DFT results

| formula | space group | system | functional | result |
|---|---|---|---|---|
| intermetallic ScTi₂Zn₆ | P6/mmm, no. 191 | in the unit cell of ScZr₂Zn₆ | r2SCAN | average nearest-neighbor distance ⟨dNN⟩ 2.600 Å; mean distance d_avg of the 14 nearest atoms from the Ti site 2.977 Å |
| intermetallic Ag₂Al | P2₁/m, no. 11 | - | r2SCAN | reflectivity at 450 nm 63 %; reflectivity at 550 nm 68 %; reflectivity at 633 nm 69 %; reflectivity at 650 nm 69 % |